C₂₀H₁₀N₄O₄ (#64) | r2SCAN+rVV10 shifted to the HSE06 gap | calculated absorption onset relative to the band gap 0.90 eV | lowest photon energy with direct absorption coefficient α_dir ≥ 10 μm⁻¹ 4.54 eV | α_dir(589 nm) 0.00 per μm | ideal PCE at 0.5 μm absorber thickness (direct transitions only) 2.8 %
FeTaTe₃ (#11) | r2SCAN+rVV10 shifted to the HSE06 gap | calculated absorption onset relative to the band gap 0.19 eV | lowest photon energy with direct absorption coefficient α_dir ≥ 10 μm⁻¹ 0.54 eV | α_dir(589 nm) 34 per μm | ideal PCE at 0.5 μm absorber thickness (direct transitions only) 4.0 %
Na₄Cu₃FeO₈ (#166) | r2SCAN+U shifted to the HSE06 gap | calculated absorption onset relative to the band gap 0.66 eV | lowest photon energy with direct absorption coefficient α_dir ≥ 10 μm⁻¹ 2.85 eV | α_dir(589 nm) 0.00 per μm | ideal PCE at 0.5 μm absorber thickness (direct transitions only) 10.9 %
KTlNbCl6 (P-31c) | r2SCAN+rVV10 shifted to the HSE06 gap | calculated absorption onset relative to the band gap 0.10 eV | lowest photon energy with direct absorption coefficient α_dir ≥ 10 μm⁻¹ 1.65 eV | α_dir(589 nm) 0.022 per μm | ideal PCE at 0.5 μm absorber thickness (direct transitions only) 12.8 %
chalcopyrite MgSiP₂ (#122) | r2SCAN shifted to the HSE06 gap | calculated absorption onset relative to the band gap 0.84 eV | lowest photon energy with direct absorption coefficient α_dir ≥ 10 μm⁻¹ 3.49 eV | α_dir(589 nm) 0.00 per μm | ideal PCE at 0.5 μm absorber thickness (direct transitions only) 4.8 %
C17H13NO3 (P-1) | r2SCAN+rVV10 shifted to the HSE06 gap | calculated absorption onset relative to the band gap 0.03 eV | lowest photon energy with direct absorption coefficient α_dir ≥ 10 μm⁻¹ 2.51 eV | α_dir(589 nm) 0.00 per μm | ideal PCE at 0.5 μm absorber thickness (direct transitions only) 10.7 %
Tl₄Ce₃NpS₈ (#166) | r2SCAN+rVV10 shifted to the HSE06 gap | calculated absorption onset relative to the band gap 0.08 eV | lowest photon energy with direct absorption coefficient α_dir ≥ 10 μm⁻¹ 3.28 eV | α_dir(589 nm) 0.00 per μm | ideal PCE at 0.5 μm absorber thickness (direct transitions only) 11.6 %
Li₂TbSbS₄ (#10) | r2SCAN shifted to the HSE06 gap (remark: 4f levels left out) | calculated absorption onset relative to the band gap 0.51 eV | lowest photon energy with direct absorption coefficient α_dir ≥ 10 μm⁻¹ 3.15 eV | α_dir(589 nm) 0.00 per μm | ideal PCE at 0.5 μm absorber thickness (direct transitions only) 9.4 %